Sr2FeUO6 (P21/c) was studied in r²SCAN+U, where its average volume of strontium atoms by Bader partitioning equals 16.5 Å^3, its average volume of iron atoms by Bader partitioning equals 9.6 Å^3, its average volume of uranium atoms by Bader partitioning equals 13.8 Å^3 and its average volume of oxygen atoms by Bader partitioning equals 14.0 Å^3.

Within r²SCAN+U, CoNiBi$_2$O$_6$ (#14) is found to have an average volume of bismuth atoms by Bader partitioning of 15.4 Å^3, an average volume of nickel atoms by Bader partitioning of 8.4 Å^3, an average volume of cobalt atoms by Bader partitioning of 7.1 Å^3 and an average volume of oxygen atoms by Bader partitioning of 11.1 Å^3.

Y$_4$SrSe$_6$ (#63) was studied in r²SCAN+rVV10, where its average volume of strontium atoms by Bader partitioning equals 19.2 Å^3, its average volume of yttrium atoms by Bader partitioning equals 15.7 Å^3 and its average volume of selenium atoms by Bader partitioning equals 34.1 Å^3.

Within r²SCAN+rVV10, Zr$_2$PTe$_2$ (#166) is found to have an average volume of zirconium atoms by Bader partitioning of 14.2 Å^3, an average volume of phosphorus atoms by Bader partitioning of 24.4 Å^3 and an average volume of tellurium atoms by Bader partitioning of 36.4 Å^3.

AuPt (#166) was studied in DFT (r2SCAN), where its average volume of platinum atoms by Bader partitioning equals 16.5 Å^3 and its average volume of gold atoms by Bader partitioning equals 16.1 Å^3.

Sn$_3$Pd$_2$La$_3$ (#63) was studied in DFT (r2SCAN), where its average volume of lanthanum atoms by Bader partitioning equals 24.2 Å^3, its average volume of palladium atoms by Bader partitioning equals 25.3 Å^3 and its average volume of tin atoms by Bader partitioning equals 29.9 Å^3.

Within DFT (r2SCAN), Tl3NbO4 (Imm2) is found to have an average volume of thallium atoms by Bader partitioning of 31.0 Å^3, an average volume of niobium atoms by Bader partitioning of 11.8 Å^3 and an average volume of oxygen atoms by Bader partitioning of 16.6 Å^3.

Within r²SCAN+rVV10, NaRb$_3$Cs$_4$Br$_8$ (#166) is found to have an average volume of cesium atoms by Bader partitioning of 40.4 Å^3, an average volume of rubidium atoms by Bader partitioning of 29.2 Å^3, an average volume of sodium atoms by Bader partitioning of 11.7 Å^3 and an average volume of bromine atoms by Bader partitioning of 48.5 Å^3.

Ru$_4$CuBa$_{10}$O$_{20}$ (#87) was studied in r²SCAN+U, where its average volume of barium atoms by Bader partitioning equals 23.0 Å^3, its average volume of copper atoms by Bader partitioning equals 8.8 Å^3, its average volume of ruthenium atoms by Bader partitioning equals 10.1 Å^3 and its average volume of oxygen atoms by Bader partitioning equals 13.1 Å^3.

Within DFT (r2SCAN), Al$_5$Ni$_2$Hf (#139) is found to have an average volume of hafnium atoms by Bader partitioning of 16.9 Å^3, an average volume of nickel atoms by Bader partitioning of 19.9 Å^3 and an average volume of aluminum atoms by Bader partitioning of 11.5 Å^3.

Within DFT (r2SCAN), Al$_4$IrLaSi$_2$ (#123) is found to have an average volume of lanthanum atoms by Bader partitioning of 21.9 Å^3, an average volume of iridium atoms by Bader partitioning of 40.8 Å^3, an average volume of aluminum atoms by Bader partitioning of 7.4 Å^3 and an average volume of silicon atoms by Bader partitioning of 27.0 Å^3.

Pd$_5$NbTi$_6$ (#71) was studied in DFT (r2SCAN), where its average volume of titanium atoms by Bader partitioning equals 10.7 Å^3, its average volume of niobium atoms by Bader partitioning equals 19.7 Å^3 and its average volume of palladium atoms by Bader partitioning equals 21.3 Å^3.

Within DFT (r2SCAN), TaW6Mo (P4/mmm) is found to have an average volume of tantalum atoms by Bader partitioning of 13.8 Å^3, an average volume of tungsten atoms by Bader partitioning of 16.7 Å^3 and an average volume of molybdenum atoms by Bader partitioning of 14.8 Å^3.

Within r²SCAN+rVV10, SnAgCaTe$_3$ (#11) is found to have an average volume of silver atoms by Bader partitioning of 20.6 Å^3, an average volume of calcium atoms by Bader partitioning of 15.2 Å^3, an average volume of tin atoms by Bader partitioning of 22.9 Å^3 and an average volume of tellurium atoms by Bader partitioning of 39.2 Å^3.

Within r²SCAN+U, Zn3CoO4 (Pmn21) is found to have an average volume of zinc atoms by Bader partitioning of 10.5 Å^3, an average volume of cobalt atoms by Bader partitioning of 11.1 Å^3 and an average volume of oxygen atoms by Bader partitioning of 13.1 Å^3.

Within DFT (r2SCAN), AuPt$_2$PdMg$_4$ (#166) is found to have an average volume of magnesium atoms by Bader partitioning of 5.3 Å^3, an average volume of palladium atoms by Bader partitioning of 23.6 Å^3, an average volume of platinum atoms by Bader partitioning of 28.6 Å^3 and an average volume of gold atoms by Bader partitioning of 26.2 Å^3.

Sn$_4$Mg$_6$Ba (#187) was studied in DFT (r2SCAN), where its average volume of barium atoms by Bader partitioning equals 30.0 Å^3, its average volume of magnesium atoms by Bader partitioning equals 8.6 Å^3 and its average volume of tin atoms by Bader partitioning equals 51.8 Å^3.

Pd$_2$NbHf$_3$ (#123) was studied in DFT (r2SCAN), where its average volume of hafnium atoms by Bader partitioning equals 15.6 Å^3, its average volume of niobium atoms by Bader partitioning equals 21.0 Å^3 and its average volume of palladium atoms by Bader partitioning equals 22.1 Å^3.

Sn$_2$CuPdLa (#11) was studied in DFT (r2SCAN), where its average volume of lanthanum atoms by Bader partitioning equals 23.5 Å^3, its average volume of palladium atoms by Bader partitioning equals 23.0 Å^3, its average volume of copper atoms by Bader partitioning equals 16.9 Å^3 and its average volume of tin atoms by Bader partitioning equals 23.6 Å^3.

NpTlNa$_2$S$_4$ (#10) was studied in DFT (r2SCAN), where its average volume of sodium atoms by Bader partitioning equals 9.9 Å^3, its average volume of thallium atoms by Bader partitioning equals 27.0 Å^3, its average volume of neptunium atoms by Bader partitioning equals 18.9 Å^3 and its average volume of sulfur atoms by Bader partitioning equals 32.3 Å^3.

Within DFT (r2SCAN), Zr2NiSi2 (C2/m) is found to have an average volume of zirconium atoms by Bader partitioning of 14.6 Å^3, an average volume of nickel atoms by Bader partitioning of 14.3 Å^3 and an average volume of silicon atoms by Bader partitioning of 18.3 Å^3.

AgC4N3 (Ima2) was studied in r²SCAN+rVV10, where its average volume of silver atoms by Bader partitioning equals 21.9 Å^3, its average volume of carbon atoms by Bader partitioning equals 9.6 Å^3 and its average volume of nitrogen atoms by Bader partitioning equals 19.5 Å^3.

In$_4$MnCdSe$_8$ (#81) was studied in r²SCAN+rVV10, where its average volume of cadmium atoms by Bader partitioning equals 21.7 Å^3, its average volume of manganese atoms by Bader partitioning equals 15.6 Å^3, its average volume of indium atoms by Bader partitioning equals 20.9 Å^3 and its average volume of selenium atoms by Bader partitioning equals 34.1 Å^3.

Within DFT (r2SCAN), IrTcHf$_2$ (#225) is found to have an average volume of hafnium atoms by Bader partitioning of 12.5 Å^3, an average volume of technetium atoms by Bader partitioning of 19.7 Å^3 and an average volume of iridium atoms by Bader partitioning of 23.8 Å^3.

Within DFT (r2SCAN), W2N3 (P31) is found to have an average volume of tungsten atoms by Bader partitioning of 10.4 Å^3 and an average volume of nitrogen atoms by Bader partitioning of 11.2 Å^3.

Within DFT (r2SCAN), SnIr$_5$Mg$_2$B$_2$ (#127) is found to have an average volume of magnesium atoms by Bader partitioning of 5.3 Å^3, an average volume of iridium atoms by Bader partitioning of 20.0 Å^3, an average volume of tin atoms by Bader partitioning of 13.8 Å^3 and an average volume of boron atoms by Bader partitioning of 6.4 Å^3.

Within r²SCAN+rVV10, C9H11NO5 (P21) is found to have an average volume of carbon atoms by Bader partitioning of 6.9 Å^3, an average volume of hydrogen atoms by Bader partitioning of 6.2 Å^3, an average volume of oxygen atoms by Bader partitioning of 15.5 Å^3 and an average volume of nitrogen atoms by Bader partitioning of 10.8 Å^3.

PdGa2Al8 (C2/m) was studied in DFT (r2SCAN), where its average volume of palladium atoms by Bader partitioning equals 23.6 Å^3, its average volume of gallium atoms by Bader partitioning equals 19.5 Å^3 and its average volume of aluminum atoms by Bader partitioning equals 13.9 Å^3.

Within DFT (r2SCAN), Dy4FeGa12 (Im-3m) is found to have an average volume of dysprosium atoms by Bader partitioning of 16.5 Å^3, an average volume of iron atoms by Bader partitioning of 14.7 Å^3 and an average volume of gallium atoms by Bader partitioning of 19.1 Å^3.

Within DFT (r2SCAN), Sr$_2$SiS$_4$ (#62) is found to have an average volume of strontium atoms by Bader partitioning of 19.7 Å^3, an average volume of silicon atoms by Bader partitioning of 5.3 Å^3 and an average volume of sulfur atoms by Bader partitioning of 31.6 Å^3.

Within DFT (r2SCAN), Cu$_6$LuO$_8$Br (#225) is found to have an average volume of lutetium atoms by Bader partitioning of 10.9 Å^3, an average volume of copper atoms by Bader partitioning of 10.3 Å^3, an average volume of bromine atoms by Bader partitioning of 31.0 Å^3 and an average volume of oxygen atoms by Bader partitioning of 11.1 Å^3.

NpMgLi$_2$S$_4$ (#10) was studied in DFT (r2SCAN), where its average volume of lithium atoms by Bader partitioning equals 3.9 Å^3, its average volume of magnesium atoms by Bader partitioning equals 5.8 Å^3, its average volume of neptunium atoms by Bader partitioning equals 18.5 Å^3 and its average volume of sulfur atoms by Bader partitioning equals 30.6 Å^3.